When C8HKN4O2 (P21/c) is calculated with r2SCAN+rVV10, the quadrupole coupling size (H) is 0.228 MHz and the highest NQR line (H) is 0.178 MHz.
When electrons as charge carriers in Mg₂HgTe₃ (Cc, No. 9) is calculated with HSE06 with spin–orbit coupling, the Seebeck coefficient at 900 K (doping 1e+18 per cm³) is -417 μV/K, the Seebeck coefficient at 900 K (doping 1e+19 per cm³) is -230 μV/K and the Seebeck coefficient at 900 K (doping 1e+20 per cm³) is -110 μV/K.
We ran DFT (r2SCAN) on Sr₉Sm₆Al₆Tc₄O₃₅ (Immm, No. 71) and found that its volume is 12 Å³ per atom.
When Ti₆NSe₂ (C2/m, No. 12) is calculated with DFT (r2SCAN), the colour CIELAB (L*) is 79, the colour CIELAB (a*) is 0.00, the colour CIELAB (b*) is 3 and the colour CIELAB (C*) is 3.
When Mg3Hf2Ni2 (Cmmm) is calculated with DFT (r2SCAN) (remark: metallic, and in good metals electrons carry most of the heat), the bulk over shear modulus is 1.68, the longitudinal sound speed is 4.31 km/s, the transverse sound speed is 2.48 km/s, the mean sound speed is 2.76 km/s, the Debye temperature is 309 K and the minimum lattice thermal conductivity is 0.73 W/(m K).
When nickel-site cobalt in RuPtNi₂Si₈ (P-1, No. 2) (1 of 6 replaced) is calculated with DFT-PBEsol, the density of states within about 0.4 eV of the Fermi level is 0.245 states/eV per atom.
We ran r2SCAN+rVV10 on ordered Mg₀.₂₅Hg₀.₅Cd₀.₂₅Te (I-42m, No. 121) (T/K = 300) and found that its lattice thermal conductivity within one 100 nm grain (a) is 0.60 W/(m K), its lattice thermal conductivity within one 100 nm grain (b) is 0.60 W/(m K) and its lattice thermal conductivity within one 100 nm grain (c) is 0.37 W/(m K).
When Bi6MoO12 (R-3) is calculated with hybrid DFT (HSE06), the complexity factor of the electrons in HSE06 is 0.9, the electron mass in HSE06, in the lightest direction is 0.64 mₑ, the electron mass in HSE06, in the heaviest direction is 1.33 mₑ, the least vertical distance from the electrons' band to the next, near its edge, in HSE06 is 0.28 eV, the assured complexity factor of the electrons in HSE06 is 0.9 and the assured density-of-states mass of the electrons in HSE06 is 0.90 mₑ.
We ran DFT (r2SCAN) on the (100) surface plane of α-Na₂UO₄ (14.2-Å-thick slab) and found that its surface energy is 0.6 J/m².
We ran hybrid DFT (HSE06) on BaGeTeO₆ (P312, No. 149) and found that its electronic permittivity is 3.14, its refractive index is 1.77, its birefringence is 0.111, its reflectance below the gap is 0.077 and its electronic polarisability is 13.1 Å³ per formula unit.
When Rb₂Pu₃AsO₁₂ (P-1, No. 2) is calculated with r2SCAN+U, the volume is 17 Å³ per atom.
We ran DFT (r2SCAN) on Sc12Co6Sn (Im-3) and found that its states at Fermi level with spin-orbit coupling is 0.40 per eV per atom.